Calculations on Ag$_{2}$TcF$_{6}$ (space group No. 136) with DFT-HSE06 yield a calculated smallest valence-to-conduction band separation at the same k-point of 4.07 eV.

With r²SCAN with HSE06 band edges, we obtain for interstitial Ca in SrCaSi (space group Pnma) an ε(2+/+) − E$_{v}$ of 0.83 eV, an E$_{c}$ − ε(2+/+) of 0.03 eV, an ε(+/0) − E$_{v}$ of 0.85 eV and a donor ionization energy (+/0) of 0.01 eV.